Simulation summary

Formula & Symmetry & Case & Theory & Absorption coefficient α at λ = 248 nm from the HSE06 band structure [per μm] & Electronic contribution to the relative permittivity from HSE06 bands at the independent-particle level \\
\hline
TlBiS2 & R-3m & wavelength: 248 & HSE06 with independent particles & 149.27 & 11.37 \\